First-principles data

ScMnCo4 (F-43m), pair: Mn Sc / PET-OMATPES, in a cluster expansion on structures that the potential relaxed and DFT didn't / order–disorder transition temperature from an MLIP-based cluster expansion 1160 K / temperature at which the structure becomes fully disordered in a cluster expansion trained on machine-learning potential energies 1220 K / cluster-expansion antisite content at 1000 K based on a machine-learning force field 7.5 % / chemical ordering energy from a cluster expansion fitted to a machine-learning potential 26 meV/atom